Computed values

compound & space group & functional & net magnetic moment μ [Bohr magnetons per atom] \\
\hline
RbAgUSe₃ & Cmcm & r²SCAN+rVV10 & 0.33 \\
(NO2)BiF6 & Cmmm & r²SCAN+rVV10 & 0.00 \\
CoNiAgIr & Pmm2 & PBEsol+SOC & 0.69 \\
SrCuRuO6 & C2 & r²SCAN+U & 0.11 \\